Al2CS (space group I-42d) / r²SCAN / E_f -0.72 eV atom⁻¹
La8(CN2)3N6 (space group P-31m) / HSE / E_f -1.08 eV atom⁻¹
MgCd2Be2Te5 (space group I-4m2) / vdW-DF3-opt2 / E_f -0.42 eV atom⁻¹
Na3Sc3PuS8 (space group R-3m) / r²SCAN / E_f -1.95 eV atom⁻¹
AlSe (space group I4/mmm) / PET-OMAD-S (machine-learned potential) / E_f -0.58 eV atom⁻¹
Rb6O2ClBr (space group Cmmm) / WC (remark: doubtful: it includes the strain energy of another functional's geometry) / E_f -1.52 eV atom⁻¹
MnSnCl4 (space group Pmn2_1) / r2SCAN+U+rVV10 / E_f -1.31 eV atom⁻¹
Tl4SiS4 (space group Cc) / r2SCAN+rVV10 / E_f -0.63 eV atom⁻¹
PdPtNi2Si4 (space group P1), P1 order with 67% unlike pairs / LAK (remark: doubtful: it includes the strain energy of another functional's geometry) / E_f -0.38 eV atom⁻¹
Cu23Ag17 (space group P1) / r²SCAN / E_f 0.12 eV atom⁻¹
MoZr2TiN4 (space group Pmm2) / r²SCAN / E_f -1.49 eV atom⁻¹
Hf4GaC2Se (space group P-6m2) / r²SCAN / E_f -1.06 eV atom⁻¹